DFT results

| compound | space group | theory | result |
|---|---|---|---|
| NiAuS2 | R-3m, #166 | DFT-r2SCAN | states at the Fermi level per eV per atom of its element (Ni 3d) 0.45; states at the Fermi level per eV per atom of its element (Au 5d) 0.12; states at the Fermi level per eV per atom of its element (S 3p) 0.39 |
| TmNiSi2 | Cmcm | DFT-r2SCAN | states at the Fermi level per eV per atom of its element (Tm 5d) 0.45; states at the Fermi level per eV per atom of its element (Ni 3d) 0.29; states at the Fermi level per eV per atom of its element (Si 3p) 0.19 |
| TiCu2Au | F-43m, #216 | DFT-r2SCAN | states at the Fermi level per eV per atom of its element (Ti 3d) 2.12; states at the Fermi level per eV per atom of its element (Cu 3d) 0.17; states at the Fermi level per eV per atom of its element (Au 5d) 0.14 |
| Pd8Zn2Se | Immm | DFT-r2SCAN | states at the Fermi level per eV per atom of its element (Pd 4d) 0.31; states at the Fermi level per eV per atom of its element (Zn 3d) 0.006; states at the Fermi level per eV per atom of its element (Se 4p) 0.51 |
| La6Pd2Au | Immm, #71 | DFT-r2SCAN | states at the Fermi level per eV per atom of its element (La 5d) 1.01; states at the Fermi level per eV per atom of its element (La 4f) 0.11; states at the Fermi level per eV per atom of its element (Pd 4d) 0.11; states at the Fermi level per eV per atom of its element (Au 5d) 0.11 |
| Nb2FeCo9 | P4/mmm, #123 | DFT-r2SCAN | states at the Fermi level per eV per atom of its element (Nb 4d) 0.16; states at the Fermi level per eV per atom of its element (Fe 3d) 0.25; states at the Fermi level per eV per atom of its element (Co 3d) 0.49 |
| Ba3Au3In8 | Immm, #71 | DFT-r2SCAN | states at the Fermi level per eV per atom of its element (Ba 5d) 0.55; states at the Fermi level per eV per atom of its element (Au 5d) 0.077; states at the Fermi level per eV per atom of its element (In 5s) 0.086; states at the Fermi level per eV per atom of its element (In 5p) 0.34 |
| YZr8 | I4/mmm | DFT-r2SCAN | states at the Fermi level per eV per atom of its element (Y 4d) 1.33; states at the Fermi level per eV per atom of its element (Zr 4d) 1.36 |
| Ba2Pd4GeAs3 | P-4m2, #115 | DFT-r2SCAN | states at the Fermi level per eV per atom of its element (Ba 5d) 0.45; states at the Fermi level per eV per atom of its element (Pd 4d) 0.43; states at the Fermi level per eV per atom of its element (Ge 4s) 0.10; states at the Fermi level per eV per atom of its element (Ge 4p) 0.45; states at the Fermi level per eV per atom of its element (As 4s) 0.043; states at the Fermi level per eV per atom of its element (As 4p) 0.66 |
| LaPt3P | P4mm, #99 | DFT-r2SCAN | states at the Fermi level per eV per atom of its element (La 5d) 0.43; states at the Fermi level per eV per atom of its element (La 4f) 0.095; states at the Fermi level per eV per atom of its element (Pt 5d) 0.38; states at the Fermi level per eV per atom of its element (P 3p) 0.48 |
| FeNi2Pd6 | P-3, #147 | DFT-r2SCAN | states at the Fermi level per eV per atom of its element (Fe 3d) 0.49; states at the Fermi level per eV per atom of its element (Ni 3d) 1.17; states at the Fermi level per eV per atom of its element (Pd 4d) 0.38 |
| Y4GaSeS2 | P2/m | DFT-r2SCAN | states at the Fermi level per eV per atom of its element (Y 4d) 0.56; states at the Fermi level per eV per atom of its element (Ga 4s) 0.004; states at the Fermi level per eV per atom of its element (Ga 4p) 0.41; states at the Fermi level per eV per atom of its element (Se 4p) 0.067; states at the Fermi level per eV per atom of its element (S 3p) 0.061 |
| ZrPt2Zn3 | P6/mmm, #191 | DFT-r2SCAN | states at the Fermi level per eV per atom of its element (Zr 4d) 1.22; states at the Fermi level per eV per atom of its element (Pt 5d) 0.22; states at the Fermi level per eV per atom of its element (Zn 3d) 0.015 |
| Y5Rh2In4 | Pbam, #55 | DFT-r2SCAN | states at the Fermi level per eV per atom of its element (Y 4d) 0.59; states at the Fermi level per eV per atom of its element (Rh 4d) 0.27; states at the Fermi level per eV per atom of its element (In 5s) 0.030; states at the Fermi level per eV per atom of its element (In 5p) 0.42 |
| AcPa9O20 | P-1, #2 | DFT-r2SCAN | states at the Fermi level per eV per atom of its element (Ac 6d) 0.024; states at the Fermi level per eV per atom of its element (Ac 5f) 0.014; states at the Fermi level per eV per atom of its element (Pa 6d) 0.024; states at the Fermi level per eV per atom of its element (Pa 5f) 0.55; states at the Fermi level per eV per atom of its element (O 2p) 0.013 |
| YMnGa6 | P4/mmm, #123 | DFT-r2SCAN | states at the Fermi level per eV per atom of its element (Y 4d) 0.25; states at the Fermi level per eV per atom of its element (Mn 3d) 0.38; states at the Fermi level per eV per atom of its element (Ga 4s) 0.030; states at the Fermi level per eV per atom of its element (Ga 4p) 0.14 |